Simulation summary

At the r2SCAN level, orthorhombic ordered In0.25Al0.75As (Pmm2) shows a conventional cell volume (8 atoms) of 192.9 Å³. According to PET-OMat-S (machine-learned potential), hexagonal HfSiTa (P-62m) has a conventional cell volume (9 atoms) of 159.2 Å³. According to r2SCAN, Cs2NaTlF6 (Fm-3m) has a conventional cell volume of 726.8 Å³ and a number of atoms in the cell of 40. At the AM05 level, Ba2AgSb (Fm-3m) shows a conventional cell volume of 553.2 Å³ and a number of formula units Z of 4.